Calculated properties

At the r2SCAN+rVV10 with HSE06 band edges level, the cubic Ba$_{2}$MgWO$_{6}$(110)/tetragonal CuInS$_{2}$(110) interface shows a valence band offset (Ba$_{2}$MgWO$_{6}$ relative to CuInS$_{2}$) of -2.28 eV and a conduction band offset (Ba$_{2}$MgWO$_{6}$ relative to CuInS$_{2}$) of 0.821 eV.
According to r2SCAN+rVV10, LaInS2 in P63/mmc has a ratio of bulk to shear moduli (K/G) of 2.42, a longitudinal acoustic velocity of 3.82 km/s, a transverse elastic wave velocity v$_{t}$ of 1.97 km/s, an average acoustic velocity of 2.21 km/s, a θ$_{D}$ of 215 K and a κ$_{L}$,min of 0.46 W m⁻¹ K⁻¹.